DFT results

crystal, symmetry, system, method, "superconducting transition temperature from anisotropic Eliashberg theory in r2SCAN, including any correction for spin-orbit coupling [K]"
Al3Co3Si4, Im-3m, -, anisotropic Eliashberg theory in r²SCAN, 0.0
AgB2Mg2, R-3m, spin-orbit: if heavy, anisotropic Eliashberg theory in r²SCAN, 28.6